crystal & space group & method & result \\
\hline
CrMn2GaN & P4/mmm & LDA & cell volume (Z = 2) 102.1 Å³ \\
rhombohedral La2 Pt1 Rh3 & R$\bar{3}$m, No. 166 & r2SCAN & unit-cell volume (hexagonal axes, 18 atoms) 341.3 Å³; volume per atom 18.96 Å³ \\